DFT results

Within PBEsol, LiMgSeH (R-3m) is found to have a m<sub>e</sub>* of 0.47 m0.

Ga3Al2PAs4 (R3m) was studied in r2SCAN, where its m<sub>e</sub>* equals 0.19 m0.